Calculations on Na2GeTeS4 (space group #82) with r2SCAN yield an electronic band gap at the r2SCAN level without SOC of 2.03 eV. With r2SCAN, we obtain for CaSnF6 (space group #225) an electronic band gap at the r2SCAN level without SOC of 6.67 eV. Calculations on ordered Cs0.4K0.6H (space group #12) with r2SCAN yield an electronic band gap at the r2SCAN level without SOC of 3.31 eV. With r2SCAN, we obtain for rubidium germanium bromide (space group #33) an electronic band gap at the r2SCAN level without SOC of 2.14 eV. Measurements on RbGeBr3 (perovskite) find a band gap of 2.74 eV. Calculations on ordered Cs0.5K0.5PbAs (space group #156) with r2SCAN yield an electronic band gap at the r2SCAN level without SOC of 0.62 eV. With r2SCAN, we obtain for RbScF4 (space group #63) an electronic band gap at the r2SCAN level without SOC of 6.76 eV. With r2SCAN, we obtain for ThIrSb (space group #216) an electronic band gap at the r2SCAN level without SOC of 0.54 eV. With r2SCAN, we obtain for Na2TlGaSe4 (space group #121) an electronic band gap at the r2SCAN level without SOC of 1.48 eV. With r2SCAN, we obtain for Na2CuRhCl6 (space group R3) an electronic band gap at the r2SCAN level without SOC of 0.96 eV. Calculations on CuIn3P2Te2 (space group #115) with r2SCAN yield an electronic band gap at the r2SCAN level without SOC of 0.33 eV. With r2SCAN, we obtain for Sr2ScTaO6 (space group #12) an electronic band gap at the r2SCAN level without SOC of 3.94 eV. With r2SCAN, we obtain for Ca2GeI6 (space group #162) an electronic band gap at the r2SCAN level without SOC of 3.30 eV. With r2SCAN, we obtain for BaSr2PbCl8 (space group #47) an electronic band gap at the r2SCAN level without SOC of 4.83 eV. Calculations on RaB2H6 (space group #160) with r2SCAN yield an electronic band gap at the r2SCAN level without SOC of 4.10 eV. Calculations on Cs3(BH4)(B12H12) (space group #195) with r2SCAN yield an electronic band gap at the r2SCAN level without SOC of 5.57 eV. Calculations on ZnIr2Se4 (space group #227) with r2SCAN yield an electronic band gap at the r2SCAN level without SOC of 0.90 eV. With r2SCAN, we obtain for C11H20N2O3 (space group #1) an electronic band gap at the r2SCAN level without SOC of 5.24 eV. With r2SCAN, we obtain for Li2ZrWN4 (space group #31) an electronic band gap at the r2SCAN level without SOC of 2.48 eV.